Formula & Space group & Theory & Result \\
\hline
BaZnIn & P-6m2, no. 187 & r²SCAN & formation energy -0.4 eV/atom \\
Zr12PtIn3 & P4/mmm, no. 123 & r²SCAN & resistivity times mean free path along worst axis 25.9 ×10⁻¹⁶ Ω m² \\